Calculated properties

We ran r2SCAN+rVV10 on strontium zinc selenide (SrZn4Se5) in P213, cubic and found that its enthalpy of formation is -1.1 eV/atom.
When a PtP2 (100)/CaNb2O4 (100) junction is calculated with r2SCAN+rVV10, the work of interfacial separation is 1.52 J/m^2, the smallest cross-interface atomic separation is 2.52 Å and the interface dipole is 1.57 eV.
We ran r²SCAN on Fe4Rh3Ir9 in P4/mmm and found that its enthalpy of formation is -0.1 eV/atom.
We ran GGA-PBEsol on the La-Fe-Bi compound La3FeBi in R3m, rhombohedral and found that its density of electronic states g(E) within roughly 0.4 eV on either side of the Fermi level is 0.772 states/eV per atom.
We ran r²SCAN on the Co-Zn compound Co3Zn in Imm2, orthorhombic and found that its density of electronic states g(E) within roughly 0.2 eV on either side of the Fermi level is 0.758 states/eV per atom, its average Fermi velocity is 2.860 10⁵ m/s, its spin polarisation in the vicinity of the Fermi level is -62.97 % and its largest local magnetic moment (spin contribution) is 1.815 μB.
We ran r2SCAN+rVV10 on C8H14Br2N2O2 in P21/c, monoclinic and found that its atomic volume is 10 Å³/atom.
When holes in CaYCuTe2Se in Cmcm is calculated with HSE06+SOC, the peak thermoelectric power factor per relaxation time at room temperature is 4.5 ×10¹⁰ W/(m K² s), the peak thermoelectric power factor per relaxation time at 600 K is 14 ×10¹⁰ W/(m K² s) and the peak thermoelectric power factor per relaxation time at 900 K is 25 ×10¹⁰ W/(m K² s).
When potassium calcium platinum oxide (K3Ca2PtO6) in C2/m, monoclinic is calculated with r²SCAN, the number of electrons in occupied 3p states per K atom is 5.9, the EF-referenced center of mass of the occupied K 3p partial DOS is -13.19 eV, the number of electrons in occupied 5d states per Pt atom is 7.4, the EF-referenced center of mass of the occupied Pt 5d partial DOS is -4.13 eV, the number of electrons in occupied 2p states per O atom is 5.1 and the EF-referenced center of mass of the occupied O 2p partial DOS is -2.26 eV.